{"compound": "ordered Sn0.25Ge0.125Si0.625", "space_group": "P3m1, #156", "method": "HISS", "unit-cell volume [Å³]": 187.8, "number of atoms in the cell": 8}